Compound & Symmetry & Functional & K$_{0}$ [GPa] \\
\hline
Ba2FeInO5 & Cmc21 & r²SCAN+U & 81 \\